| compound | symmetry | functional | result |
|---|---|---|---|
| orthorhombic ordered Ge0.75Si0.25O2 | Cmmm, No. 65 | r²SCAN, averaged at 300 K, over all directions | avg. mh* 1.39 m0 |
| ZrNiSn half-Heusler | - | a calculation of effective masses (r²SCAN on HSE06's structure, without spin-orbit coupling) | avg. mh* 0.89 m0; lowest hole effective mass in any crystal direction 0.89 m0; maximum eigenvalue of the hole effective-mass tensor 0.89 m0; hole density-of-states effective mass 3.14 m0; separation ΔE between the top valence band and the next lower band at the hole band edge 0.00 eV; smallest energy separation to the next band among states near the valence band maximum 0.00 eV |